First-principles data

HSE predicts that Hg vacancy in HgCd3Se4 (Pmn21) (remark: further charges may be stable) has an ε(+2/0) − E_v of 0.43 eV, an E_c − ε(+2/0) of 0.70 eV, an ε(0/-2) − E_v of 0.60 eV and an E_c − ε(0/-2) of 0.54 eV.
r2SCAN+rVV10 gives C15H12N4O (P-1) an E_hull of 270 meV per atom, a cohesive energy per atom of 5.17 eV per atom and a density of 1.52 g cm⁻³.
r²SCAN predicts that MgRu2Si (Cmcm) has an elastic stiffness constant C11 of 268 GPa, an elastic stiffness constant C12 of 84.9 GPa, an elastic stiffness constant C13 of 146 GPa, an elastic stiffness constant C22 of 206 GPa, an elastic stiffness constant C23 of 160 GPa and an elastic stiffness constant C33 of 270 GPa.
r²SCAN gives VRuRh (P63/mmc) a shear modulus μ of 113 GPa, a Young's modulus of 299 GPa, a Poisson's ratio σ of 0.32, a density of 10.5 g cm⁻³, a modulus of hydrostatic compression of 277 GPa and an A_U of 0.27.
r2SCAN+rVV10 predicts that Nb2O2(Se2O5)(SeO3)2 (Pc) has a maximum phonon frequency ω_max at the Gamma point (no NAC) of 978 cm-1, a frequency of the most intense Raman mode in the 120–400 cm⁻¹ range of 192 cm-1, a Raman scattering efficiency of the strongest peak in the 120–400 cm⁻¹ range of 564.2 10⁻⁹ per cm and steradian, a fraction of the full spectrum's integrated Raman intensity due to the strongest line from 120 to 400 cm⁻¹ of 10 % and a total Raman efficiency S_tot in the 120–400 cm⁻¹ window without LO lines of 2228.6 10⁻⁹ per cm and steradian.
r2SCAN+rVV10 gives C25H31O2Rh (P1) a shear modulus μ of 6.6 GPa, a Young's modulus of 16.8 GPa, a Poisson's ratio σ of 0.28, a density of 1.57 g cm⁻³, a modulus of hydrostatic compression of 12.4 GPa and an A_U of 2.3.
r2SCAN+rVV10 predicts that RbBaVS4 (P21/m) has an electron effective mass m_n* (density of states) of 3.5 m₀, an effective density of states at the conduction band edge at 300 K of 1.7e+20 per cm³, a CB1–CB2 separation of 0.05 eV, a hole eff. mass of 1.6 m₀, a valence band DOS mass of 3.6 m₀ and a hole effective density of states (Nv) at 300 K of 1.7e+20 per cm³.
r²SCAN predicts that Ca(AsF6)F (P-1) has an E_hull of 4 meV per atom, a cohesive energy per atom of 4.20 eV per atom and a density of 3.65 g cm⁻³.
r2SCAN+rVV10 gives HgSn2As2 (C2/m) a V/N of 26 Å³/atom.
r²SCAN gives Sc2MgRh2 (Immm) a real dielectric function ε_1(633 nm) of 4.0 and an ε_2 at 633 nm of 19.
rev-vdW-DF2 predicts that SnV2S6 (C2/m) (ISPIN = 1) (remark: doubtful: the average over energy may be far from the value at the Fermi level itself, and can even change the other way) has a D(E) averaged from about 0.4 eV below to about 0.4 eV above E_F of 0.545 states/eV per atom.
r2SCAN+rVV10 gives MgHfPt2Sb2 (P-4m2) a shear modulus μ of 56 GPa and a Young's modulus of 145 GPa.